DFT results

formula & symmetry & functional & result \\
\hline
Ba$_4$Ge$_5$Si$_2$ & P2/m & r²SCAN & unscreened Drude plasma energy 2.43 eV; minimum Drude plasma frequency over polarization directions 2.19 eV; lowest plasmon frequency 11.30 eV; opaque-surface solar absorptance α$_{sol}$ 52 %; VLT (10 nm film) 32 %; hyperbolic window width 0.00 eV \\
NbAu & P4/mmm & r²SCAN & unscreened Drude plasma energy 6.90 eV; minimum Drude plasma frequency over polarization directions 5.52 eV; lowest plasmon frequency 13.29 eV; LSPR quality factor −ε′/ε″ (λ = 633 nm) 0.37; opaque-surface solar absorptance α$_{sol}$ 34 %; VLT (10 nm film) 27 % \\
CaPd$_{15}$Bi$_4$ & P4/mmm & r²SCAN & unscreened Drude plasma energy 2.76 eV; minimum Drude plasma frequency over polarization directions 1.84 eV; LSPR quality factor −ε′/ε″ (λ = 633 nm) 0.18; opaque-surface solar absorptance α$_{sol}$ 38 %; VLT (10 nm film) 16 %; hyperbolic window width 0.00 eV \\
Pd$_8$AlSn$_2$ & Immm & r²SCAN & unscreened Drude plasma energy 5.13 eV; minimum Drude plasma frequency over polarization directions 4.72 eV; LSPR quality factor −ε′/ε″ (λ = 633 nm) 0.40; opaque-surface solar absorptance α$_{sol}$ 35 %; VLT (10 nm film) 25 %; hyperbolic window width 0.00 eV \\
Y2Pd3PtGa4 & P-4m2 & r²SCAN & unscreened Drude plasma energy 4.67 eV; minimum Drude plasma frequency over polarization directions 3.46 eV; lowest plasmon frequency 13.73 eV; LSPR quality factor −ε′/ε″ (λ = 633 nm) 0.80; opaque-surface solar absorptance α$_{sol}$ 34 %; VLT (10 nm film) 39 % \\
V$_2$AuGa & P4/nmm & r²SCAN & unscreened Drude plasma energy 1.75 eV; minimum Drude plasma frequency over polarization directions 0.81 eV; lowest plasmon frequency 14.08 eV; opaque-surface solar absorptance α$_{sol}$ 47 %; VLT (10 nm film) 17 %; hyperbolic window width 0.00 eV \\
Ir$_4$Sn$_3$Ge & Pm & r²SCAN & unscreened Drude plasma energy 5.51 eV; minimum Drude plasma frequency over polarization directions 4.08 eV; lowest plasmon frequency 18.11 eV; LSPR quality factor −ε′/ε″ (λ = 633 nm) 0.16; opaque-surface solar absorptance α$_{sol}$ 42 %; VLT (10 nm film) 28 % \\
Ta$_3$GaN & Cmcm & r²SCAN & unscreened Drude plasma energy 3.79 eV; minimum Drude plasma frequency over polarization directions 2.54 eV; lowest plasmon frequency 21.17 eV; opaque-surface solar absorptance α$_{sol}$ 43 %; VLT (10 nm film) 19 %; hyperbolic window width 0.00 eV \\
Pd$_8$AgSn$_2$ & Immm & r²SCAN & unscreened Drude plasma energy 4.68 eV; minimum Drude plasma frequency over polarization directions 4.40 eV; LSPR quality factor −ε′/ε″ (λ = 633 nm) 0.48; opaque-surface solar absorptance α$_{sol}$ 35 %; VLT (10 nm film) 27 %; hyperbolic window width 0.00 eV \\
CuTa4Se8 & P63/mmc & r²SCAN & unscreened Drude plasma energy 2.03 eV; minimum Drude plasma frequency over polarization directions 0.89 eV; lowest plasmon frequency 1.15 eV; width of the transparency window above the plasmon 0.00 eV; opaque-surface solar absorptance α$_{sol}$ 68 %; VLT (10 nm film) 54 % \\
Tb$_5$Au$_2$Bi & I4/mcm & r²SCAN & unscreened Drude plasma energy 2.29 eV; minimum Drude plasma frequency over polarization directions 2.15 eV; lowest plasmon frequency 13.20 eV; LSPR quality factor −ε′/ε″ (λ = 633 nm) 0.16; opaque-surface solar absorptance α$_{sol}$ 47 %; VLT (10 nm film) 39 % \\
NiRh$_2$Zn & I$\bar{4}$m2 & r²SCAN & unscreened Drude plasma energy 3.63 eV; minimum Drude plasma frequency over polarization directions 2.84 eV; LSPR quality factor −ε′/ε″ (λ = 633 nm) 0.25; opaque-surface solar absorptance α$_{sol}$ 30 %; VLT (10 nm film) 12 %; hyperbolic window width 0.00 eV \\
Ti$_3$ZnN & P6$_3$/mmc & r²SCAN & unscreened Drude plasma energy 2.63 eV; minimum Drude plasma frequency over polarization directions 2.19 eV; lowest plasmon frequency 14.43 eV; opaque-surface solar absorptance α$_{sol}$ 45 %; VLT (10 nm film) 18 %; hyperbolic window width 0.00 eV \\
Mg$_2$In$_2$Ga$_{15}$ & R$\bar{3}$m & r²SCAN & unscreened Drude plasma energy 5.84 eV; minimum Drude plasma frequency over polarization directions 5.58 eV; lowest plasmon frequency 13.04 eV; LSPR quality factor −ε′/ε″ (λ = 633 nm) 1.2; opaque-surface solar absorptance α$_{sol}$ 17 %; VLT (10 nm film) 10 % \\
CaSc$_5$Ag$_6$ & Immm & r²SCAN & unscreened Drude plasma energy 4.32 eV; minimum Drude plasma frequency over polarization directions 3.98 eV; lowest plasmon frequency 11.07 eV; LSPR quality factor −ε′/ε″ (λ = 633 nm) 0.39; opaque-surface solar absorptance α$_{sol}$ 40 %; VLT (10 nm film) 50 % \\
La$_3$Mg$_2$Co & Cmmm & r²SCAN & unscreened Drude plasma energy 3.11 eV; minimum Drude plasma frequency over polarization directions 2.70 eV; lowest plasmon frequency 10.31 eV; LSPR quality factor −ε′/ε″ (λ = 633 nm) 0.46; opaque-surface solar absorptance α$_{sol}$ 35 %; VLT (10 nm film) 25 % \\
Li$_4$Cu$_2$GaGe & P$\bar{4}$m2 & r²SCAN & unscreened Drude plasma energy 6.61 eV; minimum Drude plasma frequency over polarization directions 5.96 eV; lowest plasmon frequency 2.78 eV; width of the transparency window above the plasmon 0.00 eV; LSPR quality factor −ε′/ε″ (λ = 633 nm) 4.6; opaque-surface solar absorptance α$_{sol}$ 21 % \\
Ni$_2$GaAl$_3$ & P$\bar{4}$m2 & r²SCAN & unscreened Drude plasma energy 7.83 eV; minimum Drude plasma frequency over polarization directions 7.51 eV; lowest plasmon frequency 16.51 eV; LSPR quality factor −ε′/ε″ (λ = 633 nm) 1.2; opaque-surface solar absorptance α$_{sol}$ 26 %; VLT (10 nm film) 48 % \\
Ni3CoSe8 & C2/m & r2SCAN+rVV10 & unscreened Drude plasma energy 3.21 eV; minimum Drude plasma frequency over polarization directions 2.84 eV; lowest plasmon frequency 21.18 eV; LSPR quality factor −ε′/ε″ (λ = 633 nm) 0.12; opaque-surface solar absorptance α$_{sol}$ 42 %; VLT (10 nm film) 22 % \\
Mg$_3$Zn$_3$Al$_8$ & Immm & r²SCAN & unscreened Drude plasma energy 6.48 eV; minimum Drude plasma frequency over polarization directions 5.81 eV; lowest plasmon frequency 14.01 eV; LSPR quality factor −ε′/ε″ (λ = 633 nm) 0.79; opaque-surface solar absorptance α$_{sol}$ 20 %; VLT (10 nm film) 8 % \\
Sc$_2$InAl & Cmmm & r²SCAN & unscreened Drude plasma energy 3.83 eV; minimum Drude plasma frequency over polarization directions 3.75 eV; lowest plasmon frequency 13.57 eV; opaque-surface solar absorptance α$_{sol}$ 47 %; VLT (10 nm film) 27 %; hyperbolic window width 0.00 eV \\
Mg$_2$AuZn & P4/mmm & r²SCAN & unscreened Drude plasma energy 8.27 eV; lowest plasmon frequency 10.41 eV; LSPR quality factor −ε′/ε″ (λ = 633 nm) 2.5; opaque-surface solar absorptance α$_{sol}$ 13 %; VLT (10 nm film) 22 %; hyperbolic window width 0.00 eV \\
CuTi$_6$N$_4$ & Cmcm & r²SCAN & unscreened Drude plasma energy 2.70 eV; minimum Drude plasma frequency over polarization directions 2.39 eV; lowest plasmon frequency 13.96 eV; LSPR quality factor −ε′/ε″ (λ = 633 nm) 0.19; opaque-surface solar absorptance α$_{sol}$ 42 %; VLT (10 nm film) 28 % \\
AuSn & Pnma & r²SCAN & unscreened Drude plasma energy 7.81 eV; minimum Drude plasma frequency over polarization directions 7.71 eV; lowest plasmon frequency 11.42 eV; LSPR quality factor −ε′/ε″ (λ = 633 nm) 0.79; opaque-surface solar absorptance α$_{sol}$ 20 %; VLT (10 nm film) 15 % \\
Ca$_2$MgZnBi$_4$ & I$\bar{4}$m2 & r2SCAN+rVV10 & unscreened Drude plasma energy 4.30 eV; minimum Drude plasma frequency over polarization directions 0.73 eV; lowest plasmon frequency 13.18 eV; opaque-surface solar absorptance α$_{sol}$ 48 %; VLT (10 nm film) 29 %; hyperbolic window width 1.08 eV \\
Zr$_2$RhAl$_3$ & P6$_3$/mmc & r²SCAN & unscreened Drude plasma energy 3.03 eV; minimum Drude plasma frequency over polarization directions 2.50 eV; lowest plasmon frequency 17.54 eV; opaque-surface solar absorptance α$_{sol}$ 45 %; VLT (10 nm film) 25 %; hyperbolic window width 0.00 eV \\
Ba2Pt & Fm-3m & r²SCAN & unscreened Drude plasma energy 3.42 eV; lowest plasmon frequency 2.31 eV; width of the transparency window above the plasmon 0.00 eV; LSPR quality factor −ε′/ε″ (λ = 633 nm) 1.1; opaque-surface solar absorptance α$_{sol}$ 48 %; VLT (10 nm film) 78 % \\
Rb$_2$YOsO$_6$ & Fm$\bar{3}$m & r²SCAN & unscreened Drude plasma energy 1.81 eV; lowest plasmon frequency 1.12 eV; width of the transparency window above the plasmon 1.16 eV; opaque-surface solar absorptance α$_{sol}$ 70 %; VLT (10 nm film) 77 %; average imaginary part of the interband relative permittivity (800–2500 nm) 2.1 \\
ZrAg$_5$ & C2/m & r²SCAN & unscreened Drude plasma energy 5.03 eV; minimum Drude plasma frequency over polarization directions 3.92 eV; lowest plasmon frequency 9.37 eV; LSPR quality factor −ε′/ε″ (λ = 633 nm) 0.47; opaque-surface solar absorptance α$_{sol}$ 35 %; VLT (10 nm film) 28 % \\
C15 GdRh$_2$ & - & r²SCAN & unscreened Drude plasma energy 3.62 eV; lowest plasmon frequency 9.90 eV; LSPR quality factor −ε′/ε″ (λ = 633 nm) 0.58; opaque-surface solar absorptance α$_{sol}$ 34 %; VLT (10 nm film) 19 %; average imaginary part of the interband relative permittivity (800–2500 nm) 59 \\
NbNiRuIr & Pmmm & r²SCAN & unscreened Drude plasma energy 5.43 eV; minimum Drude plasma frequency over polarization directions 4.73 eV; lowest plasmon frequency 13.95 eV; opaque-surface solar absorptance α$_{sol}$ 35 %; VLT (10 nm film) 7 %; hyperbolic window width 0.00 eV \\
Cu3In & I4/mmm & r²SCAN & unscreened Drude plasma energy 9.20 eV; minimum Drude plasma frequency over polarization directions 9.14 eV; lowest plasmon frequency 12.06 eV; LSPR quality factor −ε′/ε″ (λ = 633 nm) 1.3; opaque-surface solar absorptance α$_{sol}$ 21 %; VLT (10 nm film) 39 % \\